* AlB2-type tantalum diboride: revPBE+D3 unit cell volume (3 atoms) 26.64 Å³, volume per atom 8.880 Å³
* NiCu (P4/nmm, #129): EAM (force field) unit cell volume (4 atoms) 45.90 Å³
* Mg3La (Pm-3m): PET-OMat-S (machine-learned potential) unit cell volume 112.5 Å³, number of atoms in the cell 4
* Cd7PbS7Se (R3m): PBEsol cell volume V (hexagonal axes, Z = 3) 1255 Å³
* Cu (copper) (Fm-3m, #225): r2SCAN cell volume (4 atoms) 45.88 Å³
* LiIn2SbS2 (I-4m2): vdW-DF-cx volume of the unit cell (Z = 2) 320.9 Å³
* TiGeSi2C2Sn2 (P3m1): r2SCAN volume of the conventional unit cell 149.3 Å³, number of atoms in the cell 8
* CsMnMoCl6 (P312, #149): r2SCAN+U+rVV10 unit cell volume (Z = 1) 282.6 Å³, volume per atom 31.40 Å³
* Ga4PAs2Sb (Amm2, #38): r2SCAN+rVV10 cell volume 373.2 Å³, number of formula units Z 2
* Mg2SeS (P-4m2, #115): r2SCAN unit cell volume 97.72 Å³, number of formula units Z 1
* SbAs (antimony arsenide) (R3m, #160): rev-vdW-DF2 unit cell volume (hexagonal axes) 158.0 Å³, number of atoms in the cell 6, volume per atom 26.33 Å³
* K3As (potassium arsenide) (P6_3/mmc, #194): PET-OMAD-S (machine-learned potential) unit cell volume (Z = 2) 291.9 Å³, volume per atom 36.49 Å³
* Cd4Zn6Te3SSe6 (Pm, #6): r2SCAN cell volume 528.9 Å³, number of formula units Z 1, volume per atom 26.45 Å³
* AcAgTe2 (P-42_1m, #113): r2SCAN+rVV10 cell volume V (8 atoms) 289.1 Å³
* calcite calcium carbonate: MACE-MPA-0 (machine-learned potential) unit cell volume (hexagonal axes, Z = 6) 378.5 Å³
* AuInSi (I4mm, #107): PW91 unit cell volume 123.4 Å³, number of atoms in the cell 6
* C15H19NO3S (P-1, #2): r2SCAN+rVV10 unit cell volume 666.9 Å³, number of atoms in the cell 78
* In2GaAl3N6 (Cm): PET-MAD-S 1.6+D3(BJ) (machine-learned potential) cell volume 288.4 Å³, number of formula units Z 2
* Ga3B2N5 (I-4m2, #119): TPSS cell volume V 182.3 Å³, number of atoms in the cell 20, volume per atom 9.117 Å³
* Mg2LiGe (F-43m): PBEsol unit cell volume (16 atoms) 296.5 Å³
* ZnPb4SSe4 (I4/m): PET-MAD-S 1.6 (machine-learned potential) volume of the unit cell (Z = 2) 540.5 Å³
* KRh(CN)2 (Amm2, #38): r2SCAN unit cell volume (Z = 2) 200.3 Å³
* RaSnF6 (R-3, #148): r2SCAN cell volume (hexagonal axes, Z = 3) 370.7 Å³, volume per atom 15.45 Å³
* WCo3 (Pm-3n): PET-OMat-S (machine-learned potential) unit-cell volume 96.50 Å³, number of formula units Z 2